Calculated properties

With r²SCAN, we obtain for Mg2Pd2Pt4B in I4/mmm an electric field gradient (EFG) Vzz at magnesium nuclei of -0.27 ×10²¹ V/m², a (Vxx − Vyy)/Vzz at the Mg site of 0.00, a magnitude of the Mg quadrupole coupling constant of 1.28 MHz, a Mg NQR frequency ν_NQR (highest line) of 0.384 MHz and a (Vxx − Vyy)/Vzz at the Pd site of 0.00.
Calculations on AlO₆SbSn in P3̄1c with r²SCAN yield an electric field gradient (EFG) Vzz at antimony nuclei of 4.24 ×10²¹ V/m², a (Vxx − Vyy)/Vzz at the Sb site of 0.00, a magnitude of the Sb quadrupole coupling constant of 55.7 MHz, a Sb NQR frequency ν_NQR (highest line) of 16.7 MHz, an electric field gradient (EFG) Vzz at oxygen nuclei of -10.6 ×10²¹ V/m² and a (Vxx − Vyy)/Vzz at the O site of 0.77.
With r²SCAN, we obtain for Ge₃InIr₄Sr₂ in P4̄m2 an electric field gradient (EFG) Vzz at strontium nuclei of 2.71 ×10²¹ V/m², a (Vxx − Vyy)/Vzz at the Sr site of 0.02, a magnitude of the Sr quadrupole coupling constant of 20.0 MHz, a Sr NQR frequency ν_NQR (highest line) of 3.33 MHz, an electric field gradient (EFG) Vzz at indium nuclei of -4.73 ×10²¹ V/m² and a (Vxx − Vyy)/Vzz at the In site of 0.00.
With r²SCAN, we obtain for NScZr₃ in Pm3̄m an electric field gradient (EFG) Vzz at scandium nuclei of 0.00 ×10²¹ V/m², an electric field gradient (EFG) Vzz at zirconium nuclei of -15.1 ×10²¹ V/m², a (Vxx − Vyy)/Vzz at the Zr site of 0.00, a magnitude of the Zr quadrupole coupling constant of 64.2 MHz, a Zr NQR frequency ν_NQR (highest line) of 19.3 MHz and an electric field gradient (EFG) Vzz at nitrogen nuclei of 0.00 ×10²¹ V/m².